Ga4GeSe4 [I-4]; r2SCAN+rVV10; volume of the conventional unit cell 433.6 Å³; number of atoms in the cell 18; volume per atom 24.09 Å³
Tl2Hg3S4 [Ibam]; r2SCAN+rVV10; unit cell volume 927.4 Å³; number of formula units Z 4
LiScNiSi [F-43m]; DFT (r2SCAN); unit cell volume (Z = 4) 209.4 Å³
BaAg2SiS3Se [P1]; TM; unit-cell volume (Z = 1) 185.8 Å³
Cd2GeSiN4 [Pc]; DFT (PBE); conventional cell volume 205.7 Å³; number of formula units Z 2
NaCl-type MgSe; PET-MAD-S 1.6 (machine-learned potential); unit cell volume (8 atoms) 164.2 Å³
Fe4SiO8 [P-1]; PBE+U; unit cell volume 147.2 Å³; number of atoms in the cell 13; volume per atom 11.32 Å³
BaWO4 [Cmcm]; DFT (PBEsol); volume of the unit cell 336.3 Å³; number of formula units Z 4; volume per atom 14.01 Å³